cubic SrAu3Sc4O12 (Im-3) was studied in r2SCAN, where its bare conduction-electron plasma energy Ep equals 0.97 eV, its lowest plasmon excitation energy equals 11.58 eV, its solar absorptance αs (opaque) equals 83 %, its light transmittance τv of a 10 nm layer equals 89 % and its mean interband ε″ (800–2500 nm) equals 1.4.